Computed values

r2SCAN+rVV10 predicts that 3R beta-cuprous thiocyanate has a largest acousto-optic figure of merit for longitudinal sound of 31.20 10⁻¹⁵ s³/kg, a largest Brillouin figure n⁷p²/ρv of 1600.1 10⁻⁹ m² s/kg, a change of the mean refractive index with pressure of 19.33 10⁻³ per GPa and a largest stress-optic coefficient of 75.4 per TPa. r2SCAN+rVV10 predicts that BeIn2Te4 (I-4) has a largest acousto-optic figure of merit for longitudinal sound of 83.10 10⁻¹⁵ s³/kg, a largest Brillouin figure n⁷p²/ρv of 1963 10⁻⁹ m² s/kg, a change of the mean refractive index with pressure of 28.61 10⁻³ per GPa and a largest stress-optic coefficient of 56.62 per TPa. r2SCAN+rVV10 predicts that Sr(N3)2 (Fddd) has a largest acousto-optic figure of merit for longitudinal sound of 14.37 10⁻¹⁵ s³/kg, a largest Brillouin figure n⁷p²/ρv of 721 10⁻⁹ m² s/kg, a change of the mean refractive index with pressure of 13.50 10⁻³ per GPa and a largest stress-optic coefficient of 25.45 per TPa.